When barium bismuth oxide (Ba₃Bi₂O₇) (space group I4/mmm, #139) is calculated with r²SCAN, the conventional cell volume is 424.3 Å³ and the number of formula units Z is 2. When scandium yttrium gallium nitride (Sc₃YGaN₅) (space group Cmcm, #63) is calculated with PBEsol, the cell volume V (Z = 4) is 462.9 Å³ and the volume per atom is 11.57 Å³. When lithium vanadium sulfide (Li₂VS₂) (space group P-3m1, #164) is calculated with r²SCAN, the unit cell volume is 76.75 Å³ and the number of atoms in the cell is 5. We ran HSE06+D3(BJ) on Bi3GaSe6 (space group R3m) and found that its volume of the unit cell (hexagonal axes, 30 atoms) is 765.4 Å³. When the Pt-Au-Zn compound Pt₃AuZn₂ (space group P4/mmm, #123) is calculated with PBEsol, the volume of the unit cell (Z = 1) is 87.74 Å³ and the volume per atom is 14.62 Å³. When the Ti-Mn-Pt compound TiMnPt₂ (space group I4/mmm, #139) is calculated with r²SCAN, the conventional cell volume (8 atoms) is 119.7 Å³. When KPd3Bi4 (space group P-3m1) is calculated with r²SCAN, the cell volume V is 216.7 Å³ and the number of formula units Z is 1. We ran MACE-MPA-0 (machine-learned potential) on the Y-Pd-Ag compound Y₃PdAg₂ (space group C2/m, #12) and found that its volume of the conventional unit cell (12 atoms) is 282.1 Å³ and its volume per atom is 23.51 Å³. When Y2LuScO6 (space group P21/c) is calculated with r²SCAN, the volume of the unit cell (Z = 2) is 257.4 Å³. We ran PET-OMAD-S (machine-learned potential) on the Lu-Pd-Au compound LuPd₃Au (space group P1, #1) and found that its unit cell volume (Z = 1) is 83.16 Å³ and its volume per atom is 16.63 Å³. When Ta5Rh (space group P4/mmm) is calculated with r²SCAN, the unit cell volume (6 atoms) is 103.5 Å³. We ran r²SCAN on europium cobalt ruthenium germanide (Eu₂CoRu₃Ge₄) (space group P-4m2, #115) and found that its unit cell volume is 180.2 Å³ and its number of atoms in the cell is 10. When yttrium indium selenide (Y₄In₅Se₃) (space group C2/m, #12) is calculated with r²SCAN, the unit-cell volume is 605.8 Å³ and the number of formula units Z is 2. When thallium mercury telluride (Tl₂Hg₃Te₄) (space group C2/c, #15) is calculated with r²SCAN0, the volume of the unit cell is 1227 Å³ and the number of formula units Z is 4. When CuAuH₂S₂ (space group Cmme, #67) is calculated with r²SCAN+D4, the unit-cell volume is 395.0 Å³ and the number of atoms in the cell is 24. When rock-salt NaF (space group Fm-3m) is calculated with LDA, the volume of the unit cell is 92.53 Å³, the number of atoms in the cell is 8 and the volume per atom is 11.57 Å³. When Nb4InAlC2 (space group P-6m2) is calculated with r²SCAN, the conventional cell volume is 121.4 Å³, the number of formula units Z is 1 and the volume per atom is 15.18 Å³. We ran HSE06 on orthorhombic AgAlO₂ and found that its unit cell volume (16 atoms) is 205.4 Å³ and its volume per atom is 12.84 Å³. When Ti5Ga2C4 (space group R-3m) is calculated with r²SCAN, the cell volume V (hexagonal axes) is 405.9 Å³, the number of formula units Z is 3 and the volume per atom is 12.30 Å³. When hexagonal NbB₂ is calculated with RPBE, the conventional cell volume (3 atoms) is 28.23 Å³ and the volume per atom is 9.410 Å³. We ran r²SCAN+rVV10 on Ag₂In₂TeS₃ (space group C2, #5) and found that its cell volume V is 419.7 Å³ and its number of formula units Z is 2. When cesium tin iodide (CsSnI₃) (space group P4/mbm, #127) is calculated with PET-OMat-S (machine-learned potential), the unit cell volume is 488.5 Å³ and the number of formula units Z is 2. We ran PBE+D3(BJ) on ZrTe2 (space group P-3m1) and found that its unit cell volume (3 atoms) is 84.29 Å³. We ran HSE06 on β-MnO2 (space group P42/mnm) and found that its volume of the unit cell is 54.54 Å³, its number of atoms in the cell is 6 and its volume per atom is 9.090 Å³.